Computed values

Within r2SCAN+rVV10, the (01-12) surface of ZnSnF6 (space group R-3) is found to have a surface electron affinity Eea calculated with a semilocal XC functional of 5.90 eV and a surface IE (semilocal DFT) of 10.51 eV.
The (0 0 1) facet of tetragonal strontium tungstate was studied in r2SCAN+rVV10, where its surface electron affinity Eea calculated with a semilocal XC functional equals 2.64 eV and its surface IE (semilocal DFT) equals 7.58 eV.
Within r2SCAN+rVV10, the (010) surface of Te2SO7 (space group Pmn21) is found to have a surface electron affinity Eea calculated with a semilocal XC functional of 4.43 eV and a surface IE (semilocal DFT) of 8.53 eV.